DFT results

HISS predicts that LuSr11O24 (Amm2, orthorhombic) has a theoretical gap between filled and empty levels of 3.995 eV and a largest spin moment on one atom of 0.502 μB.
HSE06 hybrid DFT gives substitutional Ni on the Al site (Ni_Al) in Al2Ta3C (P4132, cubic) (1 out of 16) a theoretical gap between filled and empty levels of 0.000 eV.
r2SCAN meta-GGA gives a neutral As-on-Ga antisite defect (As_Ga) (site 3 of 6) in AlGa6As6Sb (R3m, rhombohedral) (supercell size: 42 atoms) a theoretical gap between filled and empty levels of 0.115 eV.
HSE06 hybrid DFT gives a neutral vacancy on the Ge sublattice (V_Ge) (site 7 of 8) in Sn5Ge8C (Cm, monoclinic) (supercell size: 42 atoms) a theoretical gap between filled and empty levels of 0.000 eV.
r²SCAN+D3(BJ)-ATM+SOC gives substitutional Bi on the Te site (Bi_Te) in RhGeTe (Pbca, orthorhombic) (1 out of 8) a theoretical gap between filled and empty levels of 0.000 eV.
r2SCAN meta-GGA predicts that a neutral vacancy on the In sublattice (V_In) (site 1 of 4) in AlGaIn4Sb6 (P3m1, trigonal) (supercell size: 36 atoms) has a theoretical gap between filled and empty levels of 0.000 eV.
HSE06 hybrid DFT gives a neutral vacancy on the O sublattice (V_O) in PdRaO2 (Cmcm, orthorhombic) (supercell size: 32 atoms) a theoretical gap between filled and empty levels of 1.449 eV.
vdW-DF3-opt1 predicts that Pb7Na2Cs6Sb (Cm, monoclinic) (middle impurity pair) has a theoretical gap between filled and empty levels of 0.194 eV.